Simulation summary

compound & space group & system & method & remark & result \\
\hline
Sc$_2$ZrZn & P4mm & - & r2SCAN meta-GGA & - & electrons per atom (filled shells, Sc 3d) 1.9; band centre from the Fermi level (filled shells, Sc 3d) -0.93 eV; electrons per atom (filled shells, Zr 4d) 3.4; band centre from the Fermi level (filled shells, Zr 4d) -1.20 eV; electrons per atom (filled shells, Zn 3d) 9.9; band centre from the Fermi level (filled shells, Zn 3d) -7.17 eV \\
MoReS$_4$ & Pmmn & 2D form, layer count 1 & r²SCAN+D3(BJ) & - & cleavage energy 0.5 J/m² \\
Ca$_3$ScAlSb$_4$ & Pbam & - & r2SCAN meta-GGA & - & volume 29 Å³ per atom \\
KGaF4 & Cmcm & - & r²SCAN + SOC & - & valence spin splitting 0.00 meV; valence spin splitting coefficient α 0.00 eV Å; conduction spin splitting 0.00 meV; conduction spin splitting coefficient α 0.00 eV Å \\
D03 Fe$_3$Ge & - & - & r2SCAN meta-GGA & elastically unstable & density 8.38 g/cm³ \\
C$_{15}$H$_{13}$ClN$_2$S & P$\bar{1}$ & - & r²SCAN+rVV10 & - & energy above hull 224 meV/atom; cohesive energy 5.02 eV/atom; density 1.47 g/cm³ \\
KNaPdSe$_2$ & Cmc2$_1$ & (1 1 0)-oriented surface, 14.3 Å thick film & WC & doubtful: it includes the strain energy of another functional's geometry & surface energy 0.9 J/m² \\
PdAl$_2$ & P$\bar{6}$2m & - & AM05 & - & volume 15 Å³ per atom \\
VNi$_2$ & Cmcm & - & r2SCAN meta-GGA & - & elastic constant (C44) 127 GPa; elastic constant (C55) 141 GPa; elastic constant (C66) 125 GPa \\
La$_3$O$_3$Cl & R$\bar{3}$ & - & r2SCAN meta-GGA & - & electron mass (in the ab plane) 2.0 m_e; electron mass (along c) 15 m_e \\
SrRh$_6$SiAs$_3$ & P$\bar{6}$m2 & - & r2SCAN meta-GGA & - & permittivity at 633 nm (ε1) 2.8; permittivity at 633 nm (ε2) 21 \\
K$_x$Na$_{1-x}$SbO$_3$ (x = 0.5)/PbTiO$_3$ heterojunction, strained to La$_{0.5}$Y$_{0.5}$Ga$_{0.25}$Sc$_{0.75}$O$_3$ (001) & - & - & a dielectric-dependent hybrid + SOC & this method failed a lab check: barrier for electrons & electron barrier from the first layer into the second 1.90 eV \\